DFT results

[r2SCAN] Ca₃Ni₇Al₂ [R-3m, no. 166]: 3d-projected local density of states at the Fermi level per eV per calcium atom = 0.27, 3d-projected local density of states at the Fermi level per eV per nickel atom = 0.67, 3p-projected local density of states at the Fermi level per eV per aluminum atom = 0.48
[r2SCAN] Cu3Au8Al2 [Cmmm]: 3d-projected local density of states at the Fermi level per eV per copper atom = 0.11, 5d-projected local density of states at the Fermi level per eV per gold atom = 0.094, 3p-projected local density of states at the Fermi level per eV per aluminum atom = 0.45
[r2SCAN] ScTiZn2 [P4/mmm]: 3d-projected local density of states at the Fermi level per eV per scandium atom = 0.67, 3d-projected local density of states at the Fermi level per eV per titanium atom = 0.77, 3d-projected local density of states at the Fermi level per eV per zinc atom = 0.010
[r2SCAN] HoCu2In [Fm-3m]: 5d-projected local density of states at the Fermi level per eV per holmium atom = 0.65, 3d-projected local density of states at the Fermi level per eV per copper atom = 0.085, 5s-projected local density of states at the Fermi level per eV per indium atom = 0.016, 5p-projected local density of states at the Fermi level per eV per indium atom = 0.31
[r2SCAN] Sr2YPtO6 [P21/c]: 4d-projected local density of states at the Fermi level per eV per strontium atom = 0.072, 4d-projected local density of states at the Fermi level per eV per yttrium atom = 0.031, 5d-projected local density of states at the Fermi level per eV per platinum atom = 1.74, 2p-projected local density of states at the Fermi level per eV per oxygen atom = 0.43
[r2SCAN] SrRh4As2 [P42/mnm]: 4d-projected local density of states at the Fermi level per eV per strontium atom = 0.20, 4d-projected local density of states at the Fermi level per eV per rhodium atom = 0.75, 4s-projected local density of states at the Fermi level per eV per arsenic atom = 0.043, 4p-projected local density of states at the Fermi level per eV per arsenic atom = 0.22
[r²SCAN+rVV10] KBeTiTe₃ [P2₁/m, no. 11]: 3d-projected local density of states at the Fermi level per eV per titanium atom = 0.56, 5s-projected local density of states at the Fermi level per eV per tellurium atom = 0.001, 5p-projected local density of states at the Fermi level per eV per tellurium atom = 0.037
[r2SCAN] NdAgPb [P6₃mc, no. 186]: 5d-projected local density of states at the Fermi level per eV per neodymium atom = 0.27, 4d-projected local density of states at the Fermi level per eV per silver atom = 0.021, 6s-projected local density of states at the Fermi level per eV per lead atom = 0.002, 6p-projected local density of states at the Fermi level per eV per lead atom = 0.074